Calculated properties

- MnCr2TiO6 in R3: r2SCAN+U unit-cell volume (hexagonal axes) 306.9 Å³, number of atoms in the cell 30, volume per atom 10.23 Å³
- In6S7 (hexaindium heptasulfide) in P2_1/m: r2SCAN meta-GGA unit-cell volume (26 atoms) 609.2 Å³
- CaHfO3 (calcium hafnate) in R-3: PET-MAD-S 1.6 (machine-learned potential) unit-cell volume (hexagonal axes, Z = 6) 404.1 Å³, volume per atom 13.47 Å³
- AlGaP2 in P-4m2: AM05 unit-cell volume 82.49 Å³, number of atoms in the cell 4, volume per atom 20.62 Å³
- TaMoS3Se in P3m1: DFT-LDA unit-cell volume (6 atoms) 109.1 Å³
- Nb2VO6 in P4_2/mnm: r2SCAN+rVV10 unit-cell volume (Z = 2) 204.3 Å³
- AuIrO4 in P2_1/c: r2SCAN meta-GGA unit-cell volume 277.0 Å³, number of formula units Z 4
- In7GaP2As6 in Pmm2: DFT (PBEsol) unit-cell volume 429.1 Å³, number of atoms in the cell 16
- L11 NiCu: MACE-MPA-0 (machine-learned potential) unit-cell volume (hexagonal axes, Z = 3) 68.20 Å³
- SnSi11 in Cm: GFN1-xTB (tight binding) unit-cell volume (24 atoms) 593.3 Å³, volume per atom 24.72 Å³
- LiCdC12 in P6/mmm: MACE-MPA-0 (machine-learned potential) (remark: doubtful: it relaxed to a cell whose proportions differ from the given one's by over 8%) unit-cell volume 173.3 Å³, number of formula units Z 1, volume per atom 12.38 Å³
- NiAg7 in Fm-3m: MACE-MPA-0 (machine-learned potential) unit-cell volume (Z = 4) 549.9 Å³